First-principles data

MnSnCl4 (space group Pmn21) | r²SCAN+U+rVV10 shifted to the HSE06 gap | onset of direct absorption at 1 per μm 4.51 eV | computed onset above band gap 0.36 eV | onset of direct absorption at 10 per μm 4.67 eV | direct absorption at 589 nm 0.00 per μm | efficiency of an ideal solar cell 0.5 μm thick by direct absorption 0.0 %
Sr2ScInS5 (space group Cmc21) | r²SCAN shifted to the HSE06 gap | onset of direct absorption at 1 per μm 3.22 eV | computed onset above band gap 0.39 eV | onset of direct absorption at 10 per μm 3.83 eV | direct absorption at 589 nm 0.00 per μm | efficiency of an ideal solar cell 0.5 μm thick by direct absorption 2.6 %
CaCo2Mn4O12 (space group P1) | r²SCAN+U+rVV10 shifted to the HSE06 gap | onset of direct absorption at 1 per μm 3.57 eV | computed onset above band gap 0.27 eV | onset of direct absorption at 10 per μm 3.87 eV | direct absorption at 589 nm 0.00 per μm | efficiency of an ideal solar cell 0.5 μm thick by direct absorption 0.9 %
Cs2SnAs2O6 (space group P-3m1) | r²SCAN shifted to the HSE06 gap | onset of direct absorption at 1 per μm 4.32 eV | computed onset above band gap 0.62 eV | onset of direct absorption at 10 per μm 5.14 eV | direct absorption at 589 nm 0.00 per μm | efficiency of an ideal solar cell 0.5 μm thick by direct absorption 0.0 %